1. orthorhombic Co₅Mn₃ (space group Pmm2), (001)-plane biaxial strain: +4.5%: MEAM (force field) strain energy Es 34.54 meV atom⁻¹, mean in-plane normal stress in the tension-positive convention 10.26 GPa
2. a-LaHfAlZrON (10.8 at.% La, 9.7 at.% Hf, 8.9 at.% Al, 7.8 at.% Zr, 59 at.% O and 3.8 at.% N): r2SCAN+rVV10 (remark: a learned potential made the glass) Cahill-Pohl minimum thermal conductivity at room temperature 0.91 W/(m K), high-temperature limit of the Cahill-Pohl minimum thermal conductivity 1.0 W/(m K), speed of sound (longitudinal) 5.13 km s⁻¹, transverse sound velocity 2.64 km s⁻¹
3. Cs3Al2P3 (space group P21/m): r2SCAN+rVV10 C46 1.0 GPa
4. tetragonal Bi₃Pd₁₂Sc (space group P4/mmm): r²SCAN plasma frequency ωp 2.93 eV, RMS Fermi velocity 3.13 ×10⁵ m/s, product of electrical resistivity ρ and carrier mean free path λ 20.8 ×10⁻¹⁶ Ω m², smallest principal plasma frequency 1.72 eV, largest principal plasma frequency 3.38 eV, figure of merit ρλ along the optimal transport axis 16.1 ×10⁻¹⁶ Ω m²
5. orthorhombic Al₂NiLu (space group Cmcm), fixed LuNiIn₂ cell: HLE17 (remark: doubtful: the average over energy may be far from the value at the Fermi level itself, and can even change the other way) average DOS within approximately ±0.2 eV of the Fermi level 0.448 states/eV per atom
6. monoclinic ZnCuF₅ (space group P2₁/c): r2SCAN and HSE06 position of the strongest infrared absorption band 574 1/cm, highest infrared intensity among the vibrational modes 313 km/mol, sum of infrared (IR) band intensities 1915 km/mol, highest polar longitudinal optical phonon frequency 642 1/cm
7. AgRh2Se4 (space group Fd-3m): r²SCAN ε′(633 nm) 8.3, imaginary dielectric function ε2(633 nm) 12
8. trigonal MoV₂Se₄S₂ (space group P3m1): HSE06 high-frequency dielectric constant 13.9, n 3.73, birefringence Δn 1.901, below-gap reflectance 0.333, electronic part of the polarisability (αel) 35.3 Å³ per formula unit
9. orthorhombic Al₁₂W₂NbTi (space group Pmmm), +1% strain applied along the [100] axis: PBEsol average DOS within approximately ±0.4 eV of the Fermi level 0.352 states/eV per atom, strain energy Es 0.739 meV atom⁻¹, uniaxial stress (+ tensile, − compressive) 1.532 GPa
10. tetragonal Al₄PdSi (space group I4₁/amd): HSE06 average DOS within approximately ±0.4 eV of the Fermi level 0.213 states/eV per atom
11. K(110)/Mo-terminated MoB₂(0001) interface: r2SCAN+rVV10 reversible work per unit area to separate the interface into two free surfaces 1.06 J m⁻², adhesion work (no more than twice the surface energy of the metal) 0.26 J m⁻², contact angle 0 degrees, interfacial separation 3.16 angstrom
12. Rb2PaOs3O12 (space group C2): r²SCAN net magnetization 0.00 μ_B/atom
13. monoclinic U₃AgK₂S₈ (space group Cm): r2SCAN+rVV10 formation energy -1.50 eV atom⁻¹
14. (001)-oriented monoclinic Y₅Gd₁₁O₂₄ surface (space group C2), GdO₂ termination above O, 2 Y, O, GdO₂, GdO₃ and 2 Gd, from the bulk band edges: r²SCAN surface ionization energy 5.08 eV
15. cubic In₇Li (space group Fm3̄m): r2SCAN-L (remark: doubtful: it includes the strain energy of another functional's geometry) formation energy -0.06 eV atom⁻¹
16. Sr2GaTcO6 (space group Fm-3m): r²SCAN plasma frequency ωp 2.08 eV, RMS Fermi velocity 2.60 ×10⁵ m/s, product of electrical resistivity ρ and carrier mean free path λ 29.7 ×10⁻¹⁶ Ω m², spin polarisation of the current 100 %
17. monoclinic Ti₂CeO₆ (space group C2/c), conduction-band electrons: r2SCAN with spin–orbit coupling (remark: The undoped crystal's own electrons and holes change the coefficient by 10 μV/K or more up to 10¹⁹ per cm³ at 900 K, and the second set's often at heavier doping and lower temperature too. Those values hang on the gap, and on giving electrons and holes the same relaxation time. r2SCAN usually makes a gap too narrow. HSE06 gives these bands a gap of 3.08 eV; The electrons are so heavy that they may hop rather than move in bands, which the calculation assumes) highest power factor normalised by the relaxation time at room temperature 0.87 ×10¹⁰ W/(m K² s), highest power factor normalised by the relaxation time at 600 K 0.72 ×10¹⁰ W/(m K² s), highest power factor normalised by the relaxation time at 900 K 0.66 ×10¹⁰ W/(m K² s)
18. orthorhombic ScLaSe₃ (space group Pnma), temperature: 300 K: r2SCAN+rVV10 grain-interior phonon thermal conductivity parallel to a at 100 nm grain size 1.1 W/(m K), intragrain lattice thermal conductivity along b for a grain size of 100 nm 2.0 W/(m K), single-grain lattice thermal conductivity κl (c axis, 100 nm grain) 1.0 W/(m K)
19. rhombohedral Cu₃Ir₂ (space group R3̄m): r²SCAN average Bader volume of Ir 14.7 Å^3, average Bader volume of Cu 11.7 Å^3
20. AlGaN (Al content 43.75%)–AlGaN (Al content 93.75%) heterointerface on AlN(0001): HSE06 with spin–orbit coupling conduction band offset ΔEc (positive if lower in Al₀.₄₃₇₅Ga₀.₅₆₂₅N) 0.759 eV, calculated bandgap of Al₀.₄₃₇₅Ga₀.₅₆₂₅N 4.26 eV, calculated bandgap of Al₀.₉₃₇₅Ga₀.₀₆₂₅N 5.47 eV
21. Fr2YInBr6 (space group Fm-3m): r2SCAN+rVV10 calculated smallest direct gap 2.97 eV, calculated Eg^SOC 2.94 eV, calculated minimum vertical band gap in the presence of SOC 2.94 eV
22. CoNi4Ru2Si4 (space group P3m1), on the lattice of CoNi4Ru2Ge4: HSE06 average DOS within approximately ±0.4 eV of the Fermi level 0.484 states/eV per atom
23. monoclinic C₁₃H₁₈O₆ (space group C2): r2SCAN+rVV10 electron DOS mass mde 11 m_e, effective conduction band density of states (300 K) 9.4e+20 per cm³, gap to the next-higher conduction band 0.13 eV, hole effective mass mh* 5.9 m_e, mdh* 7.1 m_e, effective density of states at the valence band edge at room temperature 4.7e+20 per cm³
24. CaTiSiO5 (space group C2/c), Pr on Ca's site, in the growth that favours it most: r2SCAN with HSE06 band edges (remark: further charges may be stable) formation energy (EF = Eg/2) -1.83 eV
25. hexagonal Sn₂MnSc₆ (space group P6̄2m): r²SCAN Sn 5p electron count per atom (filled states) 3.5, occupied Sn 5p band centre relative to EF -2.14 eV
26. (001)-oriented tetragonal Zn₂Pd₃Nb surface (space group P4/mmm), Zn termination above Pd and Zn and, on the other side, Pd termination above Nb: r²SCAN average surface energy 1.62 J m⁻², half the trace of the mean surface stress tensor (tensile positive) 1.3 N/m
27. rhombohedral Ni₆CuS₈ (space group R3̄): r²SCAN Cu–S nearest-neighbor distance 2.17 angstrom, Ni–S nearest-neighbor distance 2.23 angstrom
28. orthorhombic PtNa₂S₂ (space group Cmc2₁): r²SCAN electron effective mass along a 0.28 m_e, effective electron mass in the c direction 1.5 m_e, electron effective mass along b 5.3 m_e
29. BaLaMg6 (space group Amm2): r²SCAN Ba-5d N(EF) per eV per Ba atom 2.45, La-5d N(EF) per eV per La atom 2.59, La-4f N(EF) per eV per La atom 0.12
30. tetragonal AlCuPt₂ (space group P4mm): r²SCAN formation energy -0.50 eV atom⁻¹
31. orthorhombic BiIn₃Zr₁₂ (space group Pmmm): r²SCAN electric field gradient (EFG) Vzz at bismuth nuclei 2.32 ×10²¹ V/m², quadrupole asymmetry parameter for bismuth 0.59, Bi NQCC (absolute value) 23.7 MHz, highest nuclear quadrupole resonance frequency of bismuth 3.83 MHz
32. tetragonal AlTiHf₂C (space group P4/mmm): r²SCAN avg. Im ε_inter for λ from 800 to 2500 nm 20